Computed values

Compound, Space group, System, Functional, Result
ilmenite-type ZnGeO3, -, "temperature: 300, bands: hse06, carriers: electrons, doping: 19", perturbation theory (r2SCAN), clamped-ion permittivity ε∞ used for AMSET transport calculations 4.0
CuMg2(AsO4)2, No. 2, 300 K, r²SCAN, "κL,a 14 W/m-K; LTC along the b-axis 11 W/m-K; LTC along the c-axis 9.8 W/m-K"